Within r2SCAN with HSE06 band edges, a V_Si center in triclinic BaY2Si2O7F2 (P-1, #2) (Wyckoff position 2i (0.27, 0.93, 0.22), at the chemical potential limit that most favours the defect) (remark: further charges may be stable) is found to have a formation energy with Fermi level at valence band top (charge +2) of 2.64 eV, a formation energy with Fermi level at valence band top (charge +1) of 3.29 eV, a formation energy with Fermi level at valence band top (charge 0) of 5.03 eV, a formation energy with Fermi level at valence band top (charge -1) of 7.83 eV, a formation energy with Fermi level at valence band top (charge -2) of 10.45 eV and a formation energy with Fermi level at valence band top (charge -3) of 14.00 eV.
orthorhombic Mg2AlSi2 (Immm, #71) (uniaxially strained by -1.6% along [010]) was studied in optB88-vdW, where its density of states within about 0.2 eV of the Fermi level equals 0.344 states/eV per atom.
Sn on Bi's site in CaBi6V4O20 (P-1) (site 2i at 0.2 0.71 0.67, in the growth that favours it most) was studied in r2SCAN with HSE06 band edges, where its formation energy with Fermi level at valence band top (charge +1) equals -0.96 eV, its formation energy with Fermi level at valence band top (charge 0) equals 1.43 eV and its formation energy with Fermi level at valence band top (charge -1) equals 3.46 eV.
monoclinic Ba2PaPuO6 (P2_1/c, #14) was studied in r2SCAN, where its electron mass (at 7° from a) equals 35 m_e.